[MACE-MPA-0+D3(BJ) (machine-learned potential)] PbSb2SnO6 (space group R3, No. 146): unit cell volume (hexagonal axes) = 560.7 Å³, number of atoms in the cell = 30
[HSE06 hybrid DFT] ZrNi6Al (space group P4/mmm, No. 123): cell volume (8 atoms) = 94.55 Å³, volume per atom = 11.82 Å³
[r2SCAN meta-GGA] Hg4TaCl6 (space group P-31m): cell volume = 287.0 Å³, number of atoms in the cell = 11
[DFT (PBE)] Rh3Ir (space group Pnnm): conventional cell volume (Z = 2) = 113.4 Å³
[CHGNet 0.3.0 (machine-learned potential)] olivine lithium iron arsenate (space group Pnma, No. 62) (remark: not the ground state): cell volume = 327.3 Å³, number of atoms in the cell = 28
[r2SCAN meta-GGA] X2-Lu2SiO5 (space group C2/c): volume of the conventional unit cell = 819.2 Å³, number of atoms in the cell = 64
[PW91] WNb3 (space group P4/mmm): unit cell volume (4 atoms) = 70.65 Å³
[DFT (PBEsol)] CoS2 (space group Pa-3): unit cell volume = 157.2 Å³, number of atoms in the cell = 12
[r2SCAN meta-GGA] monoclinic copper germanium sulfide: unit cell volume = 438.6 Å³, number of formula units Z = 4, volume per atom = 18.27 Å³
[r2SCAN meta-GGA] ZrNb7In20 (space group Amm2): unit cell volume (Z = 2) = 1226 Å³, volume per atom = 21.89 Å³
[r2SCAN meta-GGA] InB3N4 (space group Cm, No. 8): volume of the unit cell = 164.1 Å³, number of formula units Z = 2
[DFT (PBE)] Ho2NiGe3 (space group P6/mmm): conventional cell volume (Z = 2) = 234.5 Å³
[MACE-MPA-0 (machine-learned potential)] CaMnO3 (space group Cmcm): volume of the unit cell = 342.7 Å³, number of formula units Z = 4, volume per atom = 17.13 Å³
[MS2] K2Zn2PAs (space group P-6m2, No. 187): volume of the unit cell = 151.1 Å³, number of formula units Z = 1
[AM05] zinc telluride (ZnTe) (space group P6_422, No. 181): unit cell volume = 152.1 Å³, number of atoms in the cell = 6
[PBE+D3(BJ)] GaSe (space group P-6m2): unit cell volume = 195.3 Å³, number of formula units Z = 4
[HSE12] Ti5Nb4Al (space group P4/mmm) (remark: doubtful: it relaxed to a cell whose proportions differ from the given one's by over 8%): volume of the unit cell = 172.5 Å³, number of formula units Z = 1
[r2SCAN meta-GGA] Ag2BiO4 (space group I4_1/a, No. 88): unit cell volume (28 atoms) = 372.2 Å³, volume per atom = 13.29 Å³
[BEEF-vdW] AgHg2InS4 (space group I-42m, No. 121): unit cell volume = 430.0 Å³, number of atoms in the cell = 16, volume per atom = 26.87 Å³
[MACE-MPA-0 (machine-learned potential)] YMn2GeSi (space group I4mm, No. 107): unit cell volume (Z = 2) = 163.6 Å³, volume per atom = 16.36 Å³
[r²SCAN+rVV10] Cs2SrTa2O7 (space group I4/mmm, No. 139): unit cell volume = 381.1 Å³, number of atoms in the cell = 24
[DFT (PBE)] Ca2BiNbO6 (space group P4/mmm, No. 123): unit cell volume = 154.1 Å³, number of atoms in the cell = 10, volume per atom = 15.41 Å³
[HSE06 hybrid DFT] La3Zn2Sn2 (space group Immm, No. 71): unit cell volume (Z = 2) = 403.4 Å³, volume per atom = 28.81 Å³
[vdW-DF3-opt2] NO3Cl (space group P21/m): unit cell volume (10 atoms) = 159.1 Å³, volume per atom = 15.91 Å³
[r2SCAN meta-GGA] Sc6SbAs3S2 (space group C2/m, No. 12): cell volume V = 490.6 Å³, number of formula units Z = 2
[r²SCAN+rVV10] LiInSi2O6 clinopyroxene: volume of the conventional unit cell (40 atoms) = 446.0 Å³, volume per atom = 11.15 Å³
[r2SCAN meta-GGA] YTiNbO6 (space group Cm): unit cell volume (18 atoms) = 232.4 Å³
[DFT-LDA] scheelite SrWO4 (space group I41/a): cell volume (24 atoms) = 328.8 Å³
[r²SCAN+rVV10] La2NiSb (space group Pnma, No. 62): volume of the unit cell = 441.3 Å³, number of atoms in the cell = 16
[r2SCAN meta-GGA] shandite-type Ni3In2S2: unit cell volume (hexagonal axes, Z = 3) = 337.8 Å³
[HSE06 hybrid DFT] Ni6Pd2Sn3Sb (space group Pmm2): unit cell volume (12 atoms) = 191.8 Å³, volume per atom = 15.98 Å³
[r²SCAN+U+rVV10] CrSbF10 (space group P21/c): unit cell volume = 618.7 Å³, number of atoms in the cell = 48